First-principles data

According to r²SCAN, GdCo2Ge2 (I4/mmm) has a heat of formation of -0.52 eV atom⁻¹.